{"formula": "CaBr2·6H2O", "sg": "P321", "case": "Tm on Ca's site, in the growth that favours it most", "xc": "r²SCAN+rVV10 with HSE06 band edges", "midgap formation energy [eV]": 1.65}
{"formula": "C16H6O8Pb2", "sg": "C2/m", "case": "F on O's site, site 8j at 0.2 0.19 0.79, in equilibrium with the phases into which the crystal would decompose", "xc": "r²SCAN+rVV10 with HSE06 band edges", "midgap formation energy [eV]": 1.79}
{"formula": "monoclinic Dy4Te3S4", "sg": "C2/m, No. 12", "case": "vacancy on the Te sublattice, Wyckoff position 4i (0.37, 0, 0.63), at the chemical potential limit that most favours the defect", "xc": "r²SCAN+rVV10 with HSE06 band edges", "remark": "further charges may be stable", "midgap formation energy [eV]": 0.26}
{"formula": "orthorhombic Ba2YGaTe5", "sg": "Cmc21, No. 36", "case": "F on the Te site, lattice site 4a (0 0.35 0.68), growth environment most favourable for its incorporation", "xc": "r²SCAN+rVV10 with HSE06 band edges", "midgap formation energy [eV]": 1.14}
{"formula": "orthorhombic Ag2BiSbSe4", "sg": "Imma, No. 74", "case": "vacancy on the Ag sublattice, lattice site 4a (0 0 0), growth environment most favourable for its incorporation", "xc": "r²SCAN with HSE06 band edges", "midgap formation energy [eV]": -0.37}
{"formula": "triclinic C6H6N4O3Pb", "sg": "P-1, No. 2", "case": "F on the O site, 2i, frac. coords. 0.21 0.11 0.02, atomic μ fixed by the host's decomposition phases", "xc": "r²SCAN+rVV10 with HSE06 band edges", "midgap formation energy [eV]": 1.04}
{"formula": "orthorhombic K2AuP", "sg": "Cmcm, No. 63", "case": "vacancy on the P sublattice, at the allowed chemical potentials that minimize its formation energy", "xc": "r²SCAN+rVV10 with HSE06 band edges", "midgap formation energy [eV]": 0.74}
{"formula": "MoN2", "sg": "P63/mmc", "case": "Mo vacancy, in equilibrium with the phases into which the crystal would decompose", "xc": "r²SCAN with HSE06 band edges", "remark": "further charges may be stable", "midgap formation energy [eV]": 5.09}
{"formula": "monoclinic Sm2CoScO6", "sg": "P21/c, No. 14", "case": "vacancy on the Sc sublattice, at the allowed chemical potentials that minimize its formation energy", "xc": "r²SCAN with HSE06 band edges", "midgap formation energy [eV]": 0.90}
{"formula": "rhombohedral CdSnF6", "sg": "R-3, No. 148", "case": "interstitial H atom, at the allowed chemical potentials that minimize its formation energy", "xc": "r²SCAN with HSE06 band edges", "remark": "further charges may be stable", "midgap formation energy [eV]": -0.28}
{"formula": "kesterite Ag2ZnGeS4", "case": "N on the S site, at the allowed chemical potentials that minimize its formation energy", "xc": "r²SCAN with HSE06 band edges", "midgap formation energy [eV]": 2.77}
{"formula": "monoclinic As2SeS2", "sg": "P21/c, No. 14", "case": "S-on-Se antisite, at the allowed chemical potentials that minimize its formation energy", "xc": "r²SCAN+rVV10 with HSE06 band edges", "midgap formation energy [eV]": 0.05}